Simulation summary

According to PET-OMAD-S (machine-learned potential), BaAuSi (No. 51) has a unit-cell volume (6 atoms) of 157.2 Å³.
At the r2SCAN level, AgIn₂ (No. 123) shows a unit-cell volume of 68.79 Å³, a number of formula units Z of 1 and a volume per atom of 22.93 Å³.
According to r2SCAN+rVV10, Ba₄SnBi₄ (No. 137) has a unit-cell volume (Z = 2) of 772.0 Å³ and a volume per atom of 42.89 Å³.
According to r2SCAN+SOC, V₅Mo₄Rh (No. 123) has a unit-cell volume of 141.8 Å³ and a number of formula units Z of 1.
At the r2SCAN level, NiZrS₂ (No. 62) shows a unit-cell volume (Z = 4) of 275.2 Å³.
At the LDA level, Si₂SeS₂ (No. 9) shows a unit-cell volume of 522.6 Å³, a number of formula units Z of 4 and a volume per atom of 26.13 Å³.
According to BEEF-vdW, Rb₅Li₆B₁₁O₂₂ (No. 5) has a unit-cell volume of 1142 Å³ and a number of atoms in the cell of 88.
According to r2SCAN+rVV10, RbBiCuBr₆ (No. 1) has a unit-cell volume (Z = 1) of 313.3 Å³.
According to PBE, Ge3Si (P3m1) has a unit-cell volume (4 atoms) of 91.81 Å³.
According to r2SCAN, Ba₂V₂Se₅ (No. 2) has a unit-cell volume of 1989 Å³ and a number of atoms in the cell of 72.
According to EAM (force field), NiCu (No. 221) has a unit-cell volume (Z = 1) of 24.21 Å³ and a volume per atom of 12.10 Å³.
At the PBEsol level, KCoF₃ (No. 123) shows a unit-cell volume (Z = 1) of 65.07 Å³ and a volume per atom of 13.01 Å³.
At the PBEsol level, L12 Fe₃Pt shows a unit-cell volume (4 atoms) of 49.32 Å³.
According to PBEsol, Fe₃Pt₂Ni (No. 123) has a unit-cell volume of 75.68 Å³ and a number of atoms in the cell of 6.
According to PBE, FeIr₃Ni₂ (No. 156) has a unit-cell volume (Z = 1) of 76.97 Å³.
At the PBE level, PbSi9 (I-4) shows a unit-cell volume (Z = 2) of 440.0 Å³ and a volume per atom of 22.00 Å³.
According to MACE-MPA-0 (machine-learned potential), In₄TeSeS₂ (No. 6) (remark: doubtful: it relaxed to a cell whose proportions differ from the given one's by over 8%) has a unit-cell volume of 230.6 Å³ and a number of formula units Z of 1.
According to r2SCAN+rVV10, RuSnSi₂As₅ (No. 64) has a unit-cell volume (72 atoms) of 1470 Å³.
At the r2SCAN level, BaCo3Cu2 (P6/mmm) shows a unit-cell volume (6 atoms) of 95.99 Å³ and a volume per atom of 16.00 Å³.
According to r2SCAN+rVV10, Ba₂P (No. 166) has a unit-cell volume (hexagonal axes, Z = 3) of 434.5 Å³.
At the HSE06 level, Li₂HgSiSe₄ (No. 121) shows a unit-cell volume of 383.7 Å³ and a number of formula units Z of 2.
According to r2SCAN, Sc₆CuP₂ (No. 189) has a unit-cell volume of 172.9 Å³, a number of formula units Z of 1 and a volume per atom of 19.21 Å³.
According to PBEsol, ordered Mg₀.₂₅Zn₀.₇₅S (No. 12) has a unit-cell volume (16 atoms) of 259.8 Å³.
According to HSE06, Ag₂Be₁₇S₁₈ (No. 115) has a unit-cell volume of 538.4 Å³ and a number of atoms in the cell of 37.